With r2SCAN+rVV10 shifted to the HSE06 gap, we obtain for TaMoS4 (Cmm2) a long-wavelength index of refraction of 4.86, a high-frequency dielectric constant of 23.6, a real part of the complex refractive index at 589 nm of 2.93, a double refraction at long wavelengths of 1.929, a double refraction for 589 nm light of 0.894 and a photon energy hν at the 1 per micron onset of direct absorption of 0.75 eV. Calculations on GaPb<sub>4</sub>Sb<sub>3</sub>O<sub>13</sub> (No. 160) with r2SCAN shifted to the HSE06 gap yield a long-wavelength index of refraction of 2.22, a high-frequency dielectric constant of 4.91, a real part of the complex refractive index at 589 nm of 2.31, a double refraction at long wavelengths of 0.024, a double refraction for 589 nm light of 0.022 and a photon energy hν at the 1 per micron onset of direct absorption of 2.90 eV. Calculations on Sc6SeO12 (R-3) with r2SCAN shifted to the HSE06 gap yield a long-wavelength index of refraction of 2.03, a high-frequency dielectric constant of 4.13, a real part of the complex refractive index at 589 nm of 2.07, a double refraction at long wavelengths of 0.033, a double refraction for 589 nm light of 0.034 and an Abbe no. of 38.